Simulation summary

At the DFT (r2SCAN) level, barium lead niobium oxide (BaPbNb2O6) (P4/mmm) shows a unit cell volume of 135.7 Å³ and a number of formula units Z of 1.
According to r2SCAN+rVV10, cesium lithium calcium bromide (Cs2LiCaBr5) (Cmc21) has a cell volume (36 atoms) of 1283 Å³.
At the r2SCAN+rVV10 level, In2SiTe6 (Cm) shows a volume of the unit cell of 563.9 Å³ and a number of formula units Z of 2.
At the r2SCAN+U level, Li2Co2(PO4)(P2O7) (P1) shows a conventional cell volume of 210.6 Å³ and a number of atoms in the cell of 18.
At the PET-OMat-S (machine-learned potential) level, SiSSe (P1) shows a unit cell volume of 307.0 Å³ and a number of atoms in the cell of 12.
At the DFT-PBEsol level, the Y-Ir-Cu compound Y4Ir3Cu (P4/mmm) shows a unit cell volume (8 atoms) of 156.9 Å³ and a volume per atom of 19.62 Å³.
At the SevenNet-l3i5 (machine-learned potential) level, beta-ytterbium orthoborate shows a conventional cell volume (hexagonal axes) of 377.6 Å³ and a number of formula units Z of 6.
According to rev-vdW-DF2, TiSCl (Pmmn) has a unit-cell volume of 116.6 Å³, a number of atoms in the cell of 6 and a volume per atom of 19.44 Å³.
At the DFT-PBEsol level, 6H-Ba3SrTa2O9 shows a volume of the unit cell of 487.5 Å³ and a number of formula units Z of 2.
According to DFT-PBE, WZ aluminium arsenide has a unit cell volume of 93.98 Å³ and a number of formula units Z of 2.
According to PET-OMAD-S (machine-learned potential), Ca2Ir2Ga (Immm) has a volume of the conventional unit cell (Z = 2) of 199.3 Å³.
At the PBEsol+D3(BJ) level, griceite (lithium fluoride) shows a volume of the unit cell (8 atoms) of 64.09 Å³ and a volume per atom of 8.012 Å³.